Computed values

[DFT-PBEsol] Au2PdMg4 (space group R-3m, No. 166): cell volume (hexagonal axes) = 386.4 Å³, number of atoms in the cell = 21
[OFR2] CuBa2O2Se (space group P4/mmm, No. 123): unit cell volume = 117.2 Å³, number of formula units Z = 1, volume per atom = 19.53 Å³
[PET-OMat-S (machine-learned potential)] Cu6Ti2B (space group Fm-3m, No. 225): volume of the conventional unit cell (36 atoms) = 451.9 Å³, volume per atom = 12.55 Å³
[r2SCAN+U] Cr2O3F (space group Pmc21, No. 26): unit cell volume (12 atoms) = 128.6 Å³
[DFT-r2SCAN] Tl2Ta2HP7O24 (space group P21/m, No. 11): unit cell volume = 1031 Å³, number of atoms in the cell = 72, volume per atom = 14.32 Å³
[r2SCAN+rVV10] C19H11Cl2CuN3OS2 (space group P-1): cell volume (Z = 2) = 899.3 Å³, volume per atom = 11.53 Å³
[DFT-PBEsol] PbScSe2 (space group P4/mmm, No. 123): unit cell volume = 97.40 Å³, number of formula units Z = 1, volume per atom = 24.35 Å³
[r2SCAN+rVV10] SnInSiSb (space group Pc, No. 7): unit cell volume = 2493 Å³, number of formula units Z = 20
[DFT-PBEsol] AlH3 (space group R-3c, No. 167): unit-cell volume (hexagonal axes) = 190.7 Å³, number of atoms in the cell = 24
[WC] W2VTi (space group F-43m, No. 216): volume of the conventional unit cell = 241.8 Å³, number of atoms in the cell = 16
[MACE-MPA-0 (machine-learned potential)] TlAsP2S6 (space group P21, No. 4): volume of the unit cell (Z = 2) = 529.0 Å³, volume per atom = 26.45 Å³
[PET-OMAD-S (machine-learned potential)] SnGe (space group P63mc, No. 186): volume of the conventional unit cell (4 atoms) = 114.0 Å³, volume per atom = 28.51 Å³
[PET-OMat-S (machine-learned potential)] InVF3 (space group Pm-3m, No. 221): unit cell volume (Z = 1) = 77.81 Å³
[DFT-PBEsol] Mg3S2 (space group R32, No. 155): unit cell volume (hexagonal axes) = 308.9 Å³, number of atoms in the cell = 15
[DFT-r2SCAN] AlCuNiTi (space group Imm2, No. 44): conventional cell volume (Z = 2) = 103.1 Å³, volume per atom = 12.89 Å³
[DFT-r2SCAN] LaZn3Si2 (space group C2/m): conventional cell volume (Z = 4) = 442.8 Å³
[DFT-PBE] P (space group P6/mmm, No. 191): unit cell volume (1 atom) = 14.78 Å³
[DFT-PBEsol] hexagonal ZnS: unit-cell volume (4 atoms) = 77.08 Å³
[PET-MAD-S 1.6 (machine-learned potential)] MgAg2GeO4 (space group I-4): volume of the conventional unit cell = 220.6 Å³, number of formula units Z = 2, volume per atom = 13.79 Å³
[DFT-PBEsol] GaIn2PAs2 (space group Cm, No. 8): volume of the unit cell (24 atoms) = 608.1 Å³, volume per atom = 25.34 Å³
[MACE-MPA-0 (machine-learned potential)] InAuRhY (space group Pmmm, No. 47) (remark: doubtful: it relaxed to a cell whose proportions differ from the given one's by over 8%): unit cell volume = 79.88 Å³, number of atoms in the cell = 4
[DFT-PBEsol] anatase-type ZrO2 (space group I41/amd): cell volume V = 170.7 Å³, number of formula units Z = 4
[vdW-DF2] defect chalcopyrite Ga2ZnSe4: cell volume (14 atoms) = 379.3 Å³, volume per atom = 27.09 Å³
[DFT-r2SCAN] Cu3NaO2 (space group P-3m1, No. 164): unit cell volume = 91.49 Å³, number of atoms in the cell = 6